According to HSE, BaIr2Si2 (barium iridium silicide) [Fddd] has a calculated band-gap energy of 0.00 eV. At the HSE level, TlZnPuS3 (thallium zinc plutonium sulfide) [Cmcm] shows a calculated band-gap energy of 2.21 eV.